DFT results

Formula  Symmetry  Theory  Remark  Mixing energy relative to Cd3SSeTe and Hg3SSeTe in the Imm2 structure [meV atom⁻¹]
monoclinic CdHg5S2Se2Te2  #5  PBEsol  doubtful: it relaxed to a cell whose proportions differ from the given one's by over 8%  -7.024